r2SCAN predicts that Ca1 Ga1 Sc1 (space group P4/nmm, No. 129) has an absorptance averaged over the solar spectrum in the opaque limit of 52 %, a visible light transmission (VLT) through a 10 nm film of 29 %, a hyperbolic bandwidth of 0.00 eV and a mean interband ε″ (800–2500 nm) of 21.
r²SCAN + SOC gives C14H6Br2O2 (space group P-1, No. 2) a SOC-induced valence-band spin splitting of 0.00 meV, a coefficient α of the SOC-induced valence-band spin splitting of 0.00 eV Å, a conduction-band spin splitting Δ_c of 0.00 meV and a spin-splitting coefficient α_CB of 0.00 eV Å.
r2SCAN gives Cd1 F6 K2 Sr1 (space group P21/c, No. 14) an average Bader volume per K atom of 19.8 Å^3, an average Bader volume per Sr atom of 16.9 Å^3, an average Bader volume per Cd atom of 14.4 Å^3 and an average Bader volume per F atom of 17.3 Å^3.
r²SCAN+rVV10 gives Ba1 Bi2 Zn1 (space group P4/nmm, No. 129) an average Bader volume per Ba atom of 28.7 Å^3, an average Bader volume per Zn atom of 18.4 Å^3 and an average Bader volume per Bi atom of 39.7 Å^3.
r²SCAN+rVV10 gives Pm-3m TaIr3(110) on Im-3m Mo(110) a work of separation (WoS) of 5.65 J/m2, a shortest interatomic distance across the interface of 2.51 Å and a work function of the film minus that of the substrate of -0.09 eV.
r²SCAN+rVV10 shifted to the HSE06 gap predicts that C5H5CoN7O2 (space group P21/c, No. 14) has a static index of refraction (electronic only) of 1.84, an ion-clamped dielectric constant of 3.38, a refractive index n (λ = 589 nm) of 1.89, a birefringence in the long-wavelength limit of 0.392, a birefringence Δn at 589 nm of 0.425 and a V_d of 22.
r2SCAN predicts that CrIrBe4 (space group F-43m) has a V_zz at the Cr nucleus of 0.00 ×10²¹ V/m², a V_zz at the Ir nucleus of 0.00 ×10²¹ V/m², a V_zz at the Be nucleus of -0.09 ×10²¹ V/m², an EFG asymmetry parameter η at the Be site of 0.00, a Be quadrupolar coupling magnitude of 0.112 MHz and a frequency of the uppermost Be NQR line of 0.056 MHz.
r²SCAN+rVV10 predicts that Ag3 Br4 Rb1 (space group I-42m, No. 121) has an electron effective mass of 0.27 m_0.